Computed values

With the Bethe-Salpeter equation for an X-ray absorption spectrum (on r2SCAN's bands), we obtain for Cu2CdO4 in I41/a a cross-section at the first peak of the O K edge by the Bethe-Salpeter equation of 2.90 Mb.